DFT results

compound & symmetry & functional & result \\
\hline
intermetallic SrPdZn$_{3}$ & #63 & r²SCAN & second-order elastic constant C$_{11}$ 78.4 GPa; second-order elastic constant C$_{12}$ 57.8 GPa; second-order elastic constant C$_{13}$ 54.9 GPa; second-order elastic constant C$_{22}$ 80.7 GPa; second-order elastic constant C$_{23}$ 59.3 GPa; second-order elastic constant C$_{33}$ 66.5 GPa \\
C$_{2}$GdKO$_{6}$ & #15 & r²SCAN & second-order elastic constant C$_{44}$ 13.4 GPa; second-order elastic constant C$_{55}$ 24.1 GPa; second-order elastic constant C$_{66}$ 65.4 GPa; second-order elastic constant C$_{15}$ 4.9 GPa; second-order elastic constant C$_{25}$ -7.4 GPa; second-order elastic constant C$_{35}$ 3.7 GPa \\
intermetallic FeCuAl$_{2}$ & #123 & r²SCAN & second-order elastic constant C$_{11}$ 225 GPa; second-order elastic constant C$_{12}$ 105 GPa; second-order elastic constant C$_{13}$ 90.4 GPa; second-order elastic constant C$_{33}$ 208 GPa; second-order elastic constant C$_{44}$ 120 GPa; second-order elastic constant C$_{66}$ 129 GPa \\
Au$_{4}$In$_{2}$SnSb (gold indium tin antimonide) & #69 & r²SCAN & second-order elastic constant C$_{11}$ 90.2 GPa; second-order elastic constant C$_{12}$ 89.3 GPa; second-order elastic constant C$_{13}$ 49.0 GPa; second-order elastic constant C$_{22}$ 110 GPa; second-order elastic constant C$_{23}$ 47.1 GPa; second-order elastic constant C$_{33}$ 148 GPa \\
Nb2AuSn & P4/mmm & r²SCAN & second-order elastic constant C$_{11}$ 199 GPa; second-order elastic constant C$_{12}$ 187 GPa; second-order elastic constant C$_{13}$ 126 GPa; second-order elastic constant C$_{33}$ 250 GPa; second-order elastic constant C$_{44}$ 92.2 GPa; second-order elastic constant C$_{66}$ 112 GPa \\
ordered Hg$_{0.5}$Zn$_{0.5}$Se$_{0.5}$S$_{0.5}$ & #160 & r²SCAN+rVV10 & second-order elastic constant C$_{11}$ 93.7 GPa; second-order elastic constant C$_{12}$ 49.5 GPa; second-order elastic constant C$_{13}$ 46.2 GPa; second-order elastic constant C$_{33}$ 110 GPa; second-order elastic constant C$_{44}$ 16.9 GPa; second-order elastic constant C$_{14}$ -7.5 GPa \\
intermetallic LiSn & #10 & r²SCAN & second-order elastic constant C$_{44}$ 20.1 GPa; second-order elastic constant C$_{55}$ 23.0 GPa; second-order elastic constant C$_{66}$ 19.4 GPa; second-order elastic constant C$_{15}$ -0.5 GPa; second-order elastic constant C$_{25}$ -3.3 GPa; second-order elastic constant C$_{35}$ -3.4 GPa \\
AuPS$_{2}$ & #8 & r²SCAN+rVV10 & second-order elastic constant C$_{11}$ 37.9 GPa; second-order elastic constant C$_{12}$ 19.9 GPa; second-order elastic constant C$_{13}$ 21.4 GPa; second-order elastic constant C$_{22}$ 137 GPa; second-order elastic constant C$_{23}$ 38.2 GPa; second-order elastic constant C$_{33}$ 63.3 GPa \\